Computed values

[PBE] BiMoN₃ [#99]: cell volume (Z = 1) = 74.14 Å³, volume per atom = 14.83 Å³
[r2SCAN] Li₂BaSiSTeSe₂ [#8]: volume of the unit cell = 420.7 Å³, number of atoms in the cell = 16
[r²SCAN+rVV10] PbSnBr₄ [#129]: unit cell volume = 363.5 Å³, number of formula units Z = 2
[r²SCAN+rVV10] cadmium sulphide [#12]: cell volume V = 2862 Å³, number of atoms in the cell = 104, volume per atom = 27.52 Å³
[r2SCAN] Ba2SrCd6N6 [P-31m]: volume of the conventional unit cell = 263.8 Å³, number of formula units Z = 1
[HSE06] Hf₇Ge₂O₁₈ [#150]: unit-cell volume (27 atoms) = 314.0 Å³
[r2SCAN] SnSiGe2 [Pmc21]: conventional cell volume = 197.5 Å³, number of formula units Z = 2
[PET-MAD-S 1.6 (machine-learned potential)] Mo₅Ge₃ [#140]: volume of the unit cell = 480.2 Å³, number of formula units Z = 4
[PBEsol] WNiP [#189]: volume of the conventional unit cell = 108.5 Å³, number of formula units Z = 3
[r²SCAN+SOC] ScVB₄ [#71]: volume of the conventional unit cell = 105.2 Å³, number of formula units Z = 2
[r2SCAN] Li₂Pb₃PaS₆ [#12]: unit cell volume (24 atoms) = 576.7 Å³, volume per atom = 24.03 Å³
[r2SCAN] SrCuTeO₆ [#163]: cell volume = 244.0 Å³, number of formula units Z = 2
[PET-OMat-S (machine-learned potential)] LiYAl4 [P-3m1]: unit cell volume (Z = 2) = 233.4 Å³
[r2SCAN] Ca3Mn2FeO9 [P3m1]: unit cell volume (15 atoms) = 157.4 Å³
[r2SCAN] wolframite-type ScTaO4 [P2/c]: cell volume V = 139.7 Å³, number of atoms in the cell = 12
[WC] ScSe₄ [#124]: unit cell volume = 229.3 Å³, number of formula units Z = 2
[r2SCAN] Ta₅V [#65]: unit-cell volume = 207.9 Å³, number of atoms in the cell = 12
[MACE-MPA-0 (machine-learned potential)] CoNi₂Cu₃Sn₆ [#148]: unit cell volume (hexagonal axes) = 657.2 Å³, number of atoms in the cell = 36
[PBE0] K₂SeSO₈ [#1] (remark: doubtful: it relaxed to a cell whose proportions differ from the given one's by over 8%): conventional cell volume = 208.4 Å³, number of formula units Z = 1
[GFN1-xTB (tight binding)] W₂SSe₃ [#156]: volume of the unit cell = 109.9 Å³, number of atoms in the cell = 6
[SevenNet-0+D3(BJ) (machine-learned potential)] MgZnO2 [Pmn21]: cell volume V = 96.21 Å³, number of formula units Z = 2, volume per atom = 12.03 Å³
[HSE06] LaNi₃Zn₂ [#65]: unit cell volume = 185.6 Å³, number of atoms in the cell = 12
[PBEsol] NbMo3 [Cmmm]: cell volume = 126.5 Å³, number of formula units Z = 2
[PBE+D3(BJ)] TiPt₂Se₆ [#164]: cell volume = 184.5 Å³, number of atoms in the cell = 9